{"formula": "C₅H₆N₂OSe", "sg": "P2₁/c, monoclinic", "xc": "r2SCAN+rVV10", "hull distance [meV/atom]": 149, "E_coh [eV/atom]": 4.73, "calculated density [g/cm3]": 2.10}
{"formula": "C₅H₄ClGeNOS", "sg": "P2₁/c, monoclinic", "xc": "r2SCAN+rVV10", "DOS effective mass md* of the conduction band [mₑ]": 5.6, "effective density of states for electrons at T = 300 K [per cm³]": 3.4e+20, "energy distance from the lowest conduction band to the next [eV]": 0.00, "effective mass of holes [mₑ]": 4.7, "mdh* [mₑ]": 6.4, "300 K effective density of valence-band states NV [per cm³]": 4e+20}
{"formula": "Pd7InSe2", "sg": "I4/mmm", "xc": "r2SCAN", "small-sphere absorption in water over the 400–700 nm range [μm²/μm³]": 21, "small-sphere absorption in water over the 700–1350 nm range [μm²/μm³]": 4.4}
{"formula": "HfNbGa", "sg": "P4/nmm, tetragonal", "xc": "r2SCAN", "partial DOS of Hf 5d states at EF per eV and Hf atom": 0.92, "partial DOS of Nb 4d states at EF per eV and Nb atom": 0.91, "partial DOS of Ga 4s states at EF per eV and Ga atom": 0.014, "partial DOS of Ga 4p states at EF per eV and Ga atom": 0.22}